Simulation summary

According to G₀W₀@r²SCAN, with spin-orbit coupling where it matters, at 300 K, monoclinic SrSn3Te4 (Pm) (start: r²SCAN, carriers: holes) has a m*_DOS (holes, G0W0) of 0.38 m_0.
At the r²SCAN level, tetragonal La2PtAuGa4Al8 (I4/mmm) shows a volume of 19.1 Å³ per atom.